Computed values

Ag2InF5 (space group Cmcm) / r²SCAN / volume: 17.3 A^3/atom
Zr3Rh2Au (space group P4/mmm) / r²SCAN / hyperbolic window width: 0.00 eV / mean interband ε″ (800–2500 nm): 47